Crystal & Symmetry & Theory & Formation energy from the elements [eV atom⁻¹] & lab value \\
\hline
cubic trinickel silicide & Fm-3m & DFT-PBEsol & -0.43 & Ni3Si (Pm-3m): formation enthalpy = -149.1 kJ/mol (298 K) \\
AlInS2 & R-3m & SCAN+rVV10 & -0.92 & - \\